Computed values

With r2SCAN+rVV10, we obtain for 42.5SiO2·42.5SrO·14.9Al2O3 glass (remark: a learned potential made the glass) a specific heat capacity in the harmonic approximation at 100 K of 0.247 J g⁻¹ K⁻¹, a specific heat capacity in the harmonic approximation at 150 K of 0.359 J g⁻¹ K⁻¹, a specific heat capacity in the harmonic approximation at 200 K of 0.447 J g⁻¹ K⁻¹, a specific heat capacity in the harmonic approximation at 250 K of 0.518 J g⁻¹ K⁻¹, a specific heat capacity in the harmonic approximation at room temperature of 0.575 J g⁻¹ K⁻¹ and a specific heat capacity in the harmonic approximation at 400 K of 0.657 J g⁻¹ K⁻¹.
With r2SCAN+rVV10, we obtain for Sn12Ge16Se72 glass (remark: a learned potential made the glass) a specific heat capacity in the harmonic approximation at 500 K of 0.296 J g⁻¹ K⁻¹ and a specific heat capacity in the harmonic approximation at 600 K of 0.297 J g⁻¹ K⁻¹.
Calculations on 66.7SiO2·14.8CaO·12.7ZnO·5.8B2O3 glass with r2SCAN+rVV10 (remark: a learned potential made the glass) yield a specific heat capacity in the harmonic approximation at 500 K of 0.901 J g⁻¹ K⁻¹ and a specific heat capacity in the harmonic approximation at 600 K of 0.955 J g⁻¹ K⁻¹.
Calculations on amorphous As31Ge28Se25Te16 with r2SCAN+rVV10 (remark: a learned potential made the glass) yield a specific heat capacity in the harmonic approximation at 500 K of 0.292 J g⁻¹ K⁻¹ and a specific heat capacity in the harmonic approximation at 600 K of 0.294 J g⁻¹ K⁻¹.
Calculations on 69.7SiO2·12.4Al2O3·18CaO glass with r2SCAN+rVV10 (remark: a learned potential made the glass) yield a specific heat capacity in the harmonic approximation at 500 K of 0.955 J g⁻¹ K⁻¹ and a specific heat capacity in the harmonic approximation at 600 K of 1.01 J g⁻¹ K⁻¹.
Calculations on 24.2Nb2O5·41HfO2·34.8ZrO2 glass with r2SCAN+rVV10 (remark: a learned potential made the glass) yield a specific heat capacity in the harmonic approximation at 500 K of 0.453 J g⁻¹ K⁻¹ and a specific heat capacity in the harmonic approximation at 600 K of 0.469 J g⁻¹ K⁻¹.
Calculations on Si55N8H37 glass (ρ = 2.264 g/cm³) with r2SCAN+rVV10 (remark: a learned potential made the glass) yield a specific heat capacity in the harmonic approximation at 100 K of 0.300 J g⁻¹ K⁻¹, a specific heat capacity in the harmonic approximation at 150 K of 0.475 J g⁻¹ K⁻¹, a specific heat capacity in the harmonic approximation at 200 K of 0.629 J g⁻¹ K⁻¹, a specific heat capacity in the harmonic approximation at 250 K of 0.756 J g⁻¹ K⁻¹, a specific heat capacity in the harmonic approximation at room temperature of 0.857 J g⁻¹ K⁻¹ and a specific heat capacity in the harmonic approximation at 400 K of 1.00 J g⁻¹ K⁻¹.
Calculations on 47.8ZnO·41.1SnO2·11.1In2O3 glass with r2SCAN+rVV10 (remark: a learned potential made the glass) yield a specific heat capacity in the harmonic approximation at 100 K of 0.182 J g⁻¹ K⁻¹, a specific heat capacity in the harmonic approximation at 150 K of 0.264 J g⁻¹ K⁻¹, a specific heat capacity in the harmonic approximation at 200 K of 0.327 J g⁻¹ K⁻¹, a specific heat capacity in the harmonic approximation at 250 K of 0.374 J g⁻¹ K⁻¹, a specific heat capacity in the harmonic approximation at room temperature of 0.407 J g⁻¹ K⁻¹ and a specific heat capacity in the harmonic approximation at 400 K of 0.448 J g⁻¹ K⁻¹.
With r2SCAN+rVV10, we obtain for amorphous Ge12Sn11Te39Se38 (remark: a learned potential made the glass) a specific heat capacity in the harmonic approximation at 500 K of 0.242 J g⁻¹ K⁻¹ and a specific heat capacity in the harmonic approximation at 600 K of 0.243 J g⁻¹ K⁻¹.
With DFT-r2SCAN, we obtain for non-crystalline Fe75W5B20 (remark: a learned potential made the glass) a specific heat capacity in the harmonic approximation at 100 K of 0.206 J g⁻¹ K⁻¹, a specific heat capacity in the harmonic approximation at 150 K of 0.294 J g⁻¹ K⁻¹, a specific heat capacity in the harmonic approximation at 200 K of 0.347 J g⁻¹ K⁻¹, a specific heat capacity in the harmonic approximation at 250 K of 0.380 J g⁻¹ K⁻¹, a specific heat capacity in the harmonic approximation at room temperature of 0.402 J g⁻¹ K⁻¹ and a specific heat capacity in the harmonic approximation at 400 K of 0.428 J g⁻¹ K⁻¹.
Calculations on amorphous Si50B45Li5 oxide with r2SCAN+rVV10 (remark: a learned potential made the glass; the cells have voids) yield a specific heat capacity in the harmonic approximation at 100 K of 0.298 J g⁻¹ K⁻¹, a specific heat capacity in the harmonic approximation at 150 K of 0.452 J g⁻¹ K⁻¹, a specific heat capacity in the harmonic approximation at 200 K of 0.587 J g⁻¹ K⁻¹, a specific heat capacity in the harmonic approximation at 250 K of 0.704 J g⁻¹ K⁻¹, a specific heat capacity in the harmonic approximation at room temperature of 0.806 J g⁻¹ K⁻¹ and a specific heat capacity in the harmonic approximation at 400 K of 0.967 J g⁻¹ K⁻¹.
Calculations on Ge7Sb25Se68 glass with r2SCAN+rVV10 (remark: a learned potential made the glass) yield a specific heat capacity in the harmonic approximation at 100 K of 0.207 J g⁻¹ K⁻¹, a specific heat capacity in the harmonic approximation at 150 K of 0.240 J g⁻¹ K⁻¹, a specific heat capacity in the harmonic approximation at 200 K of 0.255 J g⁻¹ K⁻¹, a specific heat capacity in the harmonic approximation at 250 K of 0.263 J g⁻¹ K⁻¹, a specific heat capacity in the harmonic approximation at room temperature of 0.268 J g⁻¹ K⁻¹ and a specific heat capacity in the harmonic approximation at 400 K of 0.273 J g⁻¹ K⁻¹.